Computed values

Q: What does HSE06 give for VGeO4 [Pmmm] (remark: doubtful: it includes the strain energy of another functional's geometry)?
A: The relative energy E_rel (reference: I41md ordering) is 29.07 meV/atom.